Simulation summary

Calculations on Hf2CoIn (P4/mmm) (spins alternating (001) planes) with GGA-PBEsol yield an electronic density of states near the Fermi level (within about 0.4 eV) of 0.936 states/eV per atom, a largest atomic spin magnetic moment of 0.728 μB and an energy relative to the ferromagnetically initialized state of -1.21 meV per Co atom.
With vdW-DF-cx, we obtain for α-Ti3C2Si (under +1.5% shear between [11-20] and [0001]) an electronic density of states near the Fermi level (within about 0.4 eV) of 0.312 states/eV per atom.
Calculations on Ca4La4IrRu (I4/mmm) with GGA-PBEsol yield an electronic density of states near the Fermi level (within about 0.4 eV) of 0.961 states/eV per atom, an isotropic shear modulus μ (Hill approximation) of 18.65 GPa, a polycrystalline Young's modulus (Hill) of 48.22 GPa, a highest Γ-point phonon frequency of the simulation cell of 216.6 1/cm, a Voigt-Reuss-Hill Poisson ratio ν_VRH of 0.293 and a polycrystalline longitudinal sound velocity of 3.641 km s⁻¹.
Calculations on a neutral Ta vacancy (site 2 of 2) in MgTa3B8 (P6/mmm) (48-atom cell) with r²SCAN yield an electronic density of states near the Fermi level (within about 0.4 eV) of 0.230 states/eV per atom.
With SCAN, we obtain for Al2TaC2 (C2/c) an electronic density of states near the Fermi level (within about 0.4 eV) of 0.255 states/eV per atom.
Calculations on La4PdPt3Si4 (C2) (-1% biaxial strain in the (001) plane) with GGA-PBEsol yield an electronic density of states near the Fermi level (within about 0.4 eV) of 0.676 states/eV per atom, a total energy per atom referenced to zero strain of 2.523 meV atom⁻¹ and an average in-plane stress (tensile positive) of -1.794 GPa.
With r²SCAN, we obtain for copper on the tin site in D019 SnTi3 (site fraction 1/6) an electronic density of states near the Fermi level (within about 0.4 eV) of 1.065 states/eV per atom.
Calculations on a neutral missing silicon atom (10-fold site) in Ni3CoGe2Si2 (No. 38) (32-atom supercell) with GGA-PBEsol yield an electronic density of states near the Fermi level (within about 0.4 eV) of 0.471 states/eV per atom.
With DFT-LDA, we obtain for Zr2Hf2C2SeS (No. 187) (P-6m2 ordered phase, 37% dissimilar pairs) an electronic density of states near the Fermi level (within about 0.4 eV) of 0.214 states/eV per atom.
With rMS-RPBEl, we obtain for a neutral Al vacancy in BaMnAl3 (Pm-3m) (40-atom cell) (remark: doubtful: the cells may be in different spin or electronic states, so their differences needn't come from the stated change) an electronic density of states near the Fermi level (within about 0.4 eV) of 0.413 states/eV per atom.
With GGA-PBEsol, we obtain for Pt12TaY3 (No. 123) an electronic density of states near the Fermi level (within about 0.4 eV) of 0.455 states/eV per atom.
With v2-sregTM, we obtain for VTa7C4 (No. 6) an electronic density of states near the Fermi level (within about 0.4 eV) of 0.300 states/eV per atom.